Calculated properties

Within vdW-DF-cx, Br<sub>6</sub>MnRbV (space group P312) (remark: another spin order may be lower) is found to have a magnetic moment per formula unit of 7.00 μB.
KCaZnF6 (potassium calcium zinc fluoride) (space group Imma, No. 74) was studied in DFT-r2SCAN, where its total magnetic moment equals 0.00 μB/formula unit.
Within DFT-r2SCAN, Co3Al (space group Fm-3m) is found to have a net moment of 4.88 μB/formula unit.
Within DFT-r2SCAN, Cd<sub>3</sub>CsLiS<sub>4</sub> (space group R3m) is found to have a magnetic moment of 0.00 μB/formula unit.